crystal, symmetry, method, temperature coefficient of resistivity at 300 K [% per K], volume resistivity at 77 K [uOhm cm], 300 K resistivity of a 8 nm line along the most conductive of the three axes [uOhm cm], current-weighted carrier mean free path ℓ (300 K) [nm], τ_Drude (300 K) [fs], electronic thermal conductivity κ_e at 300 K estimated using the Wiedemann-Franz law [W m⁻¹ K⁻¹]
InCuPt2, P4/mmm, PBEsol with spin–orbit coupling, 0.35, 1.7, 18, 20, 26, 87
InPtTb, P-62m, r2SCAN meta-GGA, 0.34, 10, 35, 4.4, 6.8, 15
Ga6IrSr, P4/mmm, PBEsol with spin–orbit coupling, 0.35, 4.8, 34, 6.7, 7.9, 29
AuCd-type PtMo, -, r2SCAN meta-GGA, 0.37, 2.3, 18, 6.6, 10, 41
aurostibite (AuSb2), -, PBEsol with spin–orbit coupling, 0.34, 5.3, 52, 7.7, 9.3, 30